Computed values

crystal, space group, system, functional, result
Tl6TeO6, "R-3, rhombohedral", absolute temperature 300 K, r2SCAN, cutoff frequency for 50% of the phonon heat transport in 100 nm grains 27 1/cm; cutoff frequency for 90% of the phonon heat transport in 100 nm grains 375 1/cm
Hg4ZnSeTe4, "I-4m2, tetragonal", biaxially strained by +1% in the (001) plane, r2SCAN, strain energy per atom 0.821 meV/atom; direction-averaged in-plane stress σ_ip (positive for tension) 0.402 GPa